Simulation summary

Within r²SCAN, monoclinic C2CrHfN2Ti2 in Cm, monoclinic (Cm site ordering, fraction of unlike pairs = 42%) is found to have a ΔEf of -1.26 eV per atom.